First-principles data

AlB3As4 (Imm2) by PBE+D3(BJ) => unit cell volume (Z = 2) 308.5 Å³
chalcopyrite CuInTe₂ by r²SCAN => unit cell volume 485.0 Å³, number of atoms in the cell 16, volume per atom 30.31 Å³
YScGa₂ (Amm2, orthorhombic) by HSE => unit cell volume (Z = 2) 177.1 Å³
VMnNi4 (C2/m) by r²SCAN => unit cell volume 134.9 Å³, number of atoms in the cell 12